First-principles data

When BaLa4Si3O13 (space group P63) is calculated with r²SCAN, quasi-harmonic to first order, at constant pressure, with the electrons' part, if any, the constant-pressure heat capacity Cp at room temperature computed with the r2SCAN functional is 393 J/(mol K). When amorphous Co57P16Nb15B12 is calculated with DFT (r2SCAN) (remark: a learned potential made the glass), the vibrational entropy at 300 K is 3.08 k_B per atom and the ZPVE is 47.2 meV/atom.